Calculated properties

r²SCAN + spin-orbit coupling run on NOP in I2_12_12_1, p-type carriers finished: thermopower S with 1e+18 carriers/cm³ at 600 K = 688 μV K⁻¹, thermopower S with 1e+19 carriers/cm³ at 600 K = 490 μV K⁻¹, thermopower S with 1e+20 carriers/cm³ at 600 K = 296 μV K⁻¹, thermopower S with 1e+21 carriers/cm³ at 600 K = 127 μV K⁻¹
HSE06 + spin-orbit coupling run on SbO(AsO4) in C2/c, electrons finished: thermopower S with 1e+18 carriers/cm³ at 600 K = -475 μV K⁻¹, thermopower S with 1e+19 carriers/cm³ at 600 K = -280 μV K⁻¹, thermopower S with 1e+20 carriers/cm³ at 600 K = -111 μV K⁻¹
r²SCAN + spin-orbit coupling run on C2H2N8O3Pb in C2/c, holes finished: thermopower S with 1e+18 carriers/cm³ at 600 K = 771 μV K⁻¹, thermopower S with 1e+19 carriers/cm³ at 600 K = 573 μV K⁻¹, thermopower S with 1e+20 carriers/cm³ at 600 K = 374 μV K⁻¹, thermopower S with 1e+21 carriers/cm³ at 600 K = 173 μV K⁻¹
HSE06 + spin-orbit coupling run on ordered PbZr0.5Ti0.5O3 in Cm, p-type carriers finished: thermopower S with 1e+18 carriers/cm³ at 600 K = 544 μV K⁻¹, thermopower S with 1e+19 carriers/cm³ at 600 K = 348 μV K⁻¹, thermopower S with 1e+20 carriers/cm³ at 600 K = 176 μV K⁻¹, thermopower S with 1e+21 carriers/cm³ at 600 K = 98 μV K⁻¹
HSE06 + spin-orbit coupling run on 3R-MoSe2, electron transport finished: thermopower S with 1e+18 carriers/cm³ at 600 K = -704 μV K⁻¹, thermopower S with 1e+19 carriers/cm³ at 600 K = -506 μV K⁻¹, thermopower S with 1e+20 carriers/cm³ at 600 K = -313 μV K⁻¹, thermopower S with 1e+21 carriers/cm³ at 600 K = -143 μV K⁻¹
r²SCAN + spin-orbit coupling run on F6K2Ti in P-3m1, p-type carriers (remark: The holes are so heavy that they may hop rather than move in bands, which the calculation assumes) finished: thermopower S with 1e+18 carriers/cm³ at 600 K = 921 μV K⁻¹, thermopower S with 1e+19 carriers/cm³ at 600 K = 723 μV K⁻¹, thermopower S with 1e+20 carriers/cm³ at 600 K = 525 μV K⁻¹, thermopower S with 1e+21 carriers/cm³ at 600 K = 326 μV K⁻¹
HSE06 + spin-orbit coupling run on ClHLu in R-3m, p-type carriers finished: thermopower S with 1e+18 carriers/cm³ at 600 K = -29 μV K⁻¹, thermopower S with 1e+19 carriers/cm³ at 600 K = -29 μV K⁻¹, thermopower S with 1e+20 carriers/cm³ at 600 K = -26 μV K⁻¹, thermopower S with 1e+21 carriers/cm³ at 600 K = 11 μV K⁻¹
r²SCAN + spin-orbit coupling run on HfSe2 in R-3m, electrons (remark: The undoped crystal's own electrons and holes change the coefficient by 10 μV/K or more up to 10¹⁸ per cm³ at 600 K and up to 10¹⁹ at 900 K, and the second set's often at heavier doping and lower temperature too. Those values hang on the gap, and on giving electrons and holes the same relaxation time. r2SCAN usually makes a gap too narrow. HSE06 gives these bands a gap of 0.83 eV) finished: thermopower S with 1e+18 carriers/cm³ at 600 K = -469 μV K⁻¹, thermopower S with 1e+19 carriers/cm³ at 600 K = -430 μV K⁻¹, thermopower S with 1e+20 carriers/cm³ at 600 K = -240 μV K⁻¹, thermopower S with 1e+21 carriers/cm³ at 600 K = -88 μV K⁻¹
HSE06 + spin-orbit coupling run on Ca2GeS3 in Immm, electron transport finished: thermopower S with 1e+18 carriers/cm³ at 600 K = -596 μV K⁻¹, thermopower S with 1e+19 carriers/cm³ at 600 K = -398 μV K⁻¹, thermopower S with 1e+20 carriers/cm³ at 600 K = -207 μV K⁻¹, thermopower S with 1e+21 carriers/cm³ at 600 K = -70 μV K⁻¹
HSE06 + spin-orbit coupling run on CaCuP in P6_3/mmc, electron transport finished: thermopower S with 1e+18 carriers/cm³ at 600 K = 48 μV K⁻¹, thermopower S with 1e+19 carriers/cm³ at 600 K = -441 μV K⁻¹, thermopower S with 1e+20 carriers/cm³ at 600 K = -318 μV K⁻¹, thermopower S with 1e+21 carriers/cm³ at 600 K = -140 μV K⁻¹
r²SCAN + spin-orbit coupling run on AsCuGeS in R3m, electron transport (remark: The undoped crystal's own electrons and holes change the coefficient by 10 μV/K or more up to 10¹⁹ per cm³ at 300 K, up to 10²⁰ at 600 K and up to 10²⁰ at 900 K, and the second set's often at heavier doping and lower temperature too. Those values hang on the overlap, and on giving electrons and holes the same relaxation time. r2SCAN can close a real gap. HSE06 gives these bands a gap of 0.40 eV) finished: thermopower S with 1e+18 carriers/cm³ at 600 K = -77 μV K⁻¹, thermopower S with 1e+19 carriers/cm³ at 600 K = -84 μV K⁻¹, thermopower S with 1e+20 carriers/cm³ at 600 K = -116 μV K⁻¹, thermopower S with 1e+21 carriers/cm³ at 600 K = -56 μV K⁻¹
r²SCAN + spin-orbit coupling run on ordered CdTe0.25Se0.25S0.5 in I-42m, electron transport finished: thermopower S with 1e+18 carriers/cm³ at 600 K = -319 μV K⁻¹, thermopower S with 1e+19 carriers/cm³ at 600 K = -144 μV K⁻¹, thermopower S with 1e+20 carriers/cm³ at 600 K = -47 μV K⁻¹
r²SCAN + spin-orbit coupling run on proustite Ag3AsS3, electron transport finished: thermopower S with 1e+18 carriers/cm³ at 600 K = -642 μV K⁻¹, thermopower S with 1e+19 carriers/cm³ at 600 K = -444 μV K⁻¹, thermopower S with 1e+20 carriers/cm³ at 600 K = -255 μV K⁻¹, thermopower S with 1e+21 carriers/cm³ at 600 K = -96 μV K⁻¹
HSE06 + spin-orbit coupling run on Al3O7P in R3m, p-type carriers finished: thermopower S with 1e+18 carriers/cm³ at 600 K = 813 μV K⁻¹, thermopower S with 1e+19 carriers/cm³ at 600 K = 615 μV K⁻¹, thermopower S with 1e+20 carriers/cm³ at 600 K = 417 μV K⁻¹, thermopower S with 1e+21 carriers/cm³ at 600 K = 223 μV K⁻¹
r²SCAN + spin-orbit coupling run on BaZnO2 in P3121, electrons finished: thermopower S with 1e+18 carriers/cm³ at 600 K = -464 μV K⁻¹, thermopower S with 1e+19 carriers/cm³ at 600 K = -270 μV K⁻¹, thermopower S with 1e+20 carriers/cm³ at 600 K = -104 μV K⁻¹
HSE06 + spin-orbit coupling run on ordered BaZr0.5Ti0.5S3 in R-3m, electron transport finished: thermopower S with 1e+18 carriers/cm³ at 600 K = -434 μV K⁻¹, thermopower S with 1e+19 carriers/cm³ at 600 K = -246 μV K⁻¹, thermopower S with 1e+20 carriers/cm³ at 600 K = -103 μV K⁻¹